crystal, theory, remark, high-frequency dielectric constant, ε(0)
amorphous Hf53Al27Si20 oxide, r2SCAN+rVV10, a learned potential made the glass, 3.48, 12.1
amorphous Ga30Ge25Se33Te12, r2SCAN+rVV10, a learned potential made the glass, 11.9, 19.3